Calculated properties

* AgCo<sub>3</sub> in No. 187: MACE-MPA-0 (machine-learned potential) mean atomic volume 13 Å3/atom